formula & symmetry & case & functional & static dielectric constant used in AMSET & effective polar optical phonon energy [meV] \\
\hline
Li$_2$MgS$_2$ & #164 & temperature: 300, bands: hse06, carriers: holes, doping: 19 & phonons at Γ and the response to a field (r²SCAN) & 10.7 & 49 \\